Simulation summary

Compound	Space group	Case	Functional	Lowest zone-center optical phonon frequency (negative if imaginary) [cm⁻¹]
AlLi$_2$BS$_4$	I$\bar{4}$	-	HSE	146.1
GaIn$_3$Se$_3$S	Cm	-	HSE06+D3(BJ)	45.45
Cu$_2$V$_2$C	R$\bar{3}$m	-	HSE	96.66
RhLiNa$_2$H$_6$	P$\bar{3}$m1	-0.8% isotropic strain within the (0001) plane	r²SCAN	137.3